| Compound | Case | Theory | Frequency below which heat is carried (50%) [cm-1] | Frequency below which heat is carried (90%) [cm-1] |
|---|---|---|---|---|
| demicheleite-(Br) (BiSBr) | T = 300 K | r²SCAN+rVV10 | 32 | 100 |